Computed values

Formula	Symmetry	Case	Functional	Remark	Result
palmierite-type Ba3Nb2O8	R-3m	-	r²SCAN	-	Pugh's ductility index (B/G) 2.69; compressional wave velocity 4.56 km s⁻¹; S-wave velocity V$_{S}$ 2.27 km s⁻¹; average sound speed v$_{avg}$ 2.55 km s⁻¹; θ$_{Debye}$ 293 K; κ$_{L}$,min 0.75 W m-1 K-1
Ca$_{4}$CuAg$_{3}$	Pmm2	-	r²SCAN	-	density of electronic states at ε$_{F}$ 0.59 per eV per atom
Sc$_{6}$CoZn$_{5}$	Cmmm	-	r²SCAN	-	normalized volume derivative of the magnetic moment, (V/M)(dM/dV) 1.10; inverse volume compressibility 83.5 GPa
TaMoIr$_{2}$	I$\bar{4}$m2	-	MS-B86bl	-	E$_{form}$ -0.3 eV/atom
AcTeCl	P4/nmm	-	r2SCAN+rVV10	-	centre of gravity of the occupied Te 5p states with respect to the top of the valence band -1.44 eV; 3p-projected electron count per Cl site in the occupied bands 5.3; centre of gravity of the occupied Cl 3p states with respect to the top of the valence band -4.28 eV
KLaS$_{2}$	R$\bar{3}$m	Va$_\text{S}$ defect	r2SCAN+rVV10 with HSE06 band edges	further charges may be stable	(2+/+) defect level above the top of the valence band 2.02 eV; (2+/+) defect level below the bottom of the conduction band 1.46 eV; (+/0) defect level above the top of the valence band 3.23 eV; (+/0) defect level below the bottom of the conduction band 0.25 eV
K$_{2}$Co$_{3}$V$_{2}$O$_{8}$(OH)$_{2}$	C2/m	-	r2SCAN+U and HSE06	-	clamped-ion dielectric permittivity ε(∞) 3.50; ε$_{ionic}$ 4.72; index of refraction 1.87; birefringence magnitude 0.054; electronic zero-frequency reflectivity R(0) 0.092; optical polarizability 24.9 Å³ per formula unit
TlSmW$_{2}$O$_{8}$	C2/c	-	r²SCAN	-	zz component of the Tl electric-field-gradient tensor in its principal axis system -2.38 ×10²¹ V/m²; η$_{Q}$(Tl) 0.52; zz component of the W electric-field-gradient tensor in its principal axis system 30.7 ×10²¹ V/m²; η$_{Q}$(W) 0.83